Simulation summary

Cs3HSe2O8 phase III; vdW-DF-cx; cell volume 522.7 Å³; number of atoms in the cell 28; volume per atom 18.67 Å³
Sr6SnPbNF in F-43m; PBEsol+D3(BJ); conventional cell volume (Z = 4) 1061 Å³; volume per atom 26.53 Å³
CoNiSn in P3m1; PET-OMat-S (machine-learned potential); cell volume V (6 atoms) 83.04 Å³; volume per atom 13.84 Å³
Mg2VN3 in Cmc21; r2SCAN meta-GGA; conventional cell volume (24 atoms) 288.0 Å³
Zr2Co in I4/mcm; r2SCAN+D3; volume of the unit cell 219.1 Å³; number of formula units Z 4
HfSnS4 in I-4; DFT-LDA (remark: doubtful: it relaxed to a cell whose proportions differ from the given one's by over 8%); unit cell volume 305.3 Å³; number of formula units Z 2; volume per atom 25.45 Å³
NiCu8Ga6 in R-3; PET-OMat-S (machine-learned potential); cell volume (hexagonal axes, 45 atoms) 633.9 Å³
AuCuIn2 in P-3m1; MACE-MPA-0 (machine-learned potential); unit-cell volume 85.40 Å³; number of formula units Z 1
TaMo in P4/nmm; DFT (PBEsol); unit-cell volume (Z = 2) 65.43 Å³; volume per atom 16.36 Å³
PtNi4CuAl4 in Amm2; r2SCAN meta-GGA; unit cell volume (Z = 2) 242.8 Å³; volume per atom 12.14 Å³
Ta2Nb2Pt in Cm; OFR2; unit cell volume 171.1 Å³; number of atoms in the cell 10; volume per atom 17.11 Å³
HfC (hafnium(IV) carbide) in P63mc; DFT (PBE); unit cell volume 125.7 Å³; number of atoms in the cell 8
CoPt3 in Pm-3m; MEAM (force field); unit cell volume 57.36 Å³; number of formula units Z 1
CsP2N3F2 in P31m; r2SCAN+rVV10; conventional cell volume (Z = 1) 121.9 Å³; volume per atom 15.24 Å³
Zr2NiGe2 in C2/m; PET-OMat-S (machine-learned potential); unit cell volume 340.4 Å³; number of atoms in the cell 20; volume per atom 17.02 Å³
Bi12MnIn3O28 in P1; r2SCANh; cell volume V 628.8 Å³; number of atoms in the cell 44
MnCr2VO8 in Cmmm; r2SCAN+U; unit cell volume 229.0 Å³; number of atoms in the cell 24; volume per atom 9.540 Å³
Co2Ni2Cu3 in R-3m; DFT (PBEsol); conventional cell volume (hexagonal axes) 226.1 Å³; number of atoms in the cell 21
LaAl2Ge2 in P-3m1; TPSS; cell volume (Z = 1) 112.6 Å³
Sc3Te in Pm-3m; DFT (PBE); cell volume 90.80 Å³; number of formula units Z 1
HfNb2O7 in Pa-3; DFT (PBEsol); conventional cell volume 778.6 Å³; number of formula units Z 4
Pt10GaSn in P-1; HSE06 hybrid DFT; conventional cell volume 185.4 Å³; number of formula units Z 1
FeIr2Ge in Fm-3m; DFT (PBEsol); unit cell volume 216.8 Å³; number of atoms in the cell 16
Ni6Zn in R-3; r2SCAN meta-GGA; conventional cell volume (hexagonal axes, Z = 3) 226.6 Å³; volume per atom 10.79 Å³